Simulation summary

formula & symmetry & case & lab value & functional & remark & result \\
\hline
hexagonal EuNiAl9 & P63/mmc, no. 194 & - & - & r2SCAN & - & volume 17.6 Å³/atom \\
orthorhombic SrMgH4 & Cmc21, no. 36 & - & - & r2SCAN & - & bulk modulus 41 GPa \\
rhombohedral Cs3Dy3HfS8 & R-3m, no. 166 & - & - & r2SCAN+rVV10 shifted to the HSE06 gap & - & refractive index at long wavelengths 2.20; electronic permittivity 4.84; refractive index at 589 nm 2.32; birefringence at long wavelengths 0.102; birefringence at 589 nm 0.136; onset of direct absorption at 1 per μm 3.39 eV \\
tetragonal LaAu2GaAl & I-4m2, no. 119 & - & - & r2SCAN & - & quadrupole coupling size (Ga) 11.9 MHz; highest NQR line (Ga) 5.94 MHz; field gradient Vzz (Al) -1.45 ×10²¹ V/m²; field gradient's asymmetry (Al) 0.00; quadrupole coupling size (Al) 5.15 MHz; highest NQR line (Al) 1.54 MHz \\
As3P & P-1 & - & - & HSE06+D3(BJ) & - & energy of formation 0.04 eV/atom \\
cubic VAl28 & I-43m, no. 217 & - & - & r2SCAN & - & energy of formation 0.06 eV/atom \\
orthorhombic La2(CN2)NCl & Cmmm, no. 65 & holes & - & HSE06 with spin–orbit coupling & - & Seebeck coefficient at 900 K (doping 1e+18 per cm³) 688 μV/K; Seebeck coefficient at 900 K (doping 1e+19 per cm³) 490 μV/K; Seebeck coefficient at 900 K (doping 1e+20 per cm³) 293 μV/K; Seebeck coefficient at 900 K (doping 1e+21 per cm³) 98 μV/K \\
orthorhombic AgHg2BS4 (010) surface & Pmn21, no. 31 & top layer S, then Ag & - & r2SCAN & - & surface energy 0.26 J/m2 \\
orthorhombic PdSbO4 & Cmmm, no. 65 & - & - & r2SCAN & - & mean spins with what they induce (Pd) 0.72 μB \\
rhombohedral Ag3AmSe3 & R-3, no. 148 & - & - & r2SCAN & - & states at the Fermi level per eV per atom of its element (Ag 4d) 0.069; states at the Fermi level per eV per atom of its element (Am 6d) 0.053; states at the Fermi level per eV per atom of its element (Am 5f) 1.82; states at the Fermi level per eV per atom of its element (Se 4p) 0.30 \\
SrNiAgGa & R3m & - & - & MACE-MPA-0 (machine-learned potential) & - & lowest optical phonon at the zone centre (negative if imaginary) 71.49 cm⁻¹ \\
rhombohedral CaPd3Au2 & R-3m, no. 166 & - & - & r2SCAN & - & volume 17.3 Å³/atom \\
orthorhombic Y3PtGe2 & Pnma, no. 62 & - & - & r2SCAN & - & calculated band gap 0.00 eV \\
orthorhombic Pt13Ag3 & Amm2, no. 38 & - & - & r2SCAN & - & states at Fermi level with spin-orbit coupling 1.16 per eV per atom \\
delafossite LaCuO2 & - & electrons & - & HSE06 with spin–orbit coupling & - & highest power factor over relaxation time (300 K) 13 ×10¹⁰ W/(m K² s); highest power factor over relaxation time (600 K) 34 ×10¹⁰ W/(m K² s); highest power factor over relaxation time (900 K) 57 ×10¹⁰ W/(m K² s) \\
GaAs0.6875P0.1875Sb0.125/Ge heterojunction grown on Ge(110) & - & - & - & HSE06 with spin–orbit coupling & - & hole barrier from the first layer into the second -0.459 eV; calculated first layer's gap 1.25 eV; calculated second layer's gap 0.716 eV \\
monoclinic Ge2Te3 & C2/c, no. 15 & - & - & r2SCAN & - & net moment 0.00 μB/atom \\
tetragonal Y2MgSn2 & P4/mbm, no. 127 & - & - & r2SCAN & - & bulk modulus 66 GPa \\
monoclinic Li3Ti5O8 & C2, no. 5 & - & - & r2SCAN & - & volume 8.9 Å³/atom \\
orthorhombic Sr2Mn2O4Se & Pnma, no. 62 & 300 K & - & r2SCAN & - & frequency below which heat is carried in 100 nm grains (50%) 61 cm-1; frequency below which heat is carried in 100 nm grains (90%) 426 cm-1 \\
orthorhombic SmSeCl & Pmmn, no. 59 & - & - & r2SCAN+rVV10 & - & energy of formation -2.39 eV/atom \\
cubic CsPaSe3 & Pm-3m, no. 221 & - & - & r2SCAN with spin–orbit coupling & - & r2SCAN gap with the coupling 0.74 eV \\
cubic Sr3SbBr3 & Pm-3m, no. 221 & - & - & PBEsol & - & lowest optical phonon at the zone centre (negative if imaginary) 35.90 cm⁻¹; mean electronic relative permittivity 5.073; mean lattice thermal conductivity at 300 K 1.873 W/(m K); mean lattice thermal conductivity at 300 K with a single isotope of each element 1.880 W/(m K); long-wavelength refractive index (mean over directions) 2.252; birefringence (extraordinary less ordinary index) 0.000 \\
tetragonal MgHf2Mo & P4/mmm, no. 123 & - & - & r2SCAN & - & mean Bader charge (Hf) 0.32 e; mean Bader charge (Mo) -1.76 e \\
Zr3AlB4 & Pmmm & - & - & r2SCAN & - & elastic constant (C44) 185 GPa; elastic constant (C55) 172 GPa; elastic constant (C66) 208 GPa \\
La3ScGa2 & Ibam & - & - & r2SCAN & - & elastic constant (C11) 75.8 GPa; elastic constant (C12) 35.0 GPa; elastic constant (C13) 16.1 GPa; elastic constant (C22) 77.4 GPa; elastic constant (C23) 37.5 GPa; elastic constant (C33) 88.7 GPa \\
quartz-type GeO2 & - & - & formation enthalpy -551 kJ/mol (hexagonal, 298 K) & SCAN & doubtful: it includes the strain energy of another functional's geometry & energy of formation -1.78 eV/atom \\
triclinic C14H14NiO16 & P-1, no. 2 & - & - & OFR2 & doubtful & hole mass (harmonic mean over directions) 9.052 m_e \\
Cs2HgSeBr6 & I4/mmm & - & - & r2SCAN+rVV10 & - & distance to the next valence band 0.89 eV \\
hexagonal LaNi3PtB & P6/mmm, no. 191 & - & - & r2SCAN & - & bulk modulus 167 GPa \\
orthorhombic TaNb2N5 & Cmc21, no. 36 & - & - & r2SCAN & - & density 7.071 g/cm³; mean distance to the nearest neighbour 1.992 Å; lattice constant a 3.867 Å; lattice constant b 10.29 Å; lattice constant c 10.31 Å; mean distance from Ta to its 6 nearest neighbours 2.086 Å \\
BaPd2SbP & I4/mmm & - & - & r2SCAN & metallic, and in good metals electrons carry most of the heat & bulk over shear modulus 1.85; longitudinal sound speed 4.19 km/s; transverse sound speed 2.35 km/s; mean sound speed 2.61 km/s; Debye temperature 277 K; minimum lattice thermal conductivity 0.63 W/(m K) \\